First-principles data

YBS₃ (#12) by PBEsol => calculated lowest direct band-gap energy E_dir 1.524 eV